## CaSc$_2$Te$_4$ (C2/m), temperature: 300, bands: hse06, carriers: holes, doping: 19
phonons at Γ and the response to a field (r²SCAN+rVV10) results
static permittivity entered in the AMSET transport calculation: 16.4
effective polar phonon frequency in energy units: 29 meV